{"formula": "Cu3Au-type VPt3", "xc": "SCAN", "magnetic moment per formula unit [μB]": 1.51}
{"formula": "Cu2ZrGeO6", "sg": "#139", "xc": "r2SCAN", "magnetic moment per formula unit [μB]": 0.15}
{"formula": "HfVO4", "sg": "#26", "xc": "LDA", "remark": "another spin order may be lower", "magnetic moment per formula unit [μB]": 0.83}
{"formula": "Tl8Si3Te3Se7", "sg": "#2", "xc": "r²SCAN+rVV10", "magnetic moment per formula unit [μB]": 0.00}
{"formula": "MnFeF5", "sg": "#12", "xc": "r²SCAN+U", "magnetic moment per formula unit [μB]": 0.00}
{"formula": "ErAuZn4", "sg": "#216", "xc": "HSE06", "remark": "another spin order may be lower", "magnetic moment per formula unit [μB]": 3.15}
{"formula": "UCoGa5", "sg": "#123", "xc": "r2SCAN", "magnetic moment per formula unit [μB]": 0.00}
{"formula": "GdCo5", "sg": "P6/mmm", "xc": "LAK", "magnetic moment per formula unit [μB]": 15.29}
{"formula": "CuScO3", "sg": "#161", "xc": "r²SCAN+U", "magnetic moment per formula unit [μB]": 0.00}
{"formula": "gamma′-TiCo3", "xc": "r2SCAN", "magnetic moment per formula unit [μB]": 2.83}
{"formula": "Ni3Pd9B2", "sg": "#164", "xc": "r2SCAN", "magnetic moment per formula unit [μB]": 0.00}
{"formula": "magnesium molybdate", "sg": "#44", "xc": "PBE", "magnetic moment per formula unit [μB]": 0.00}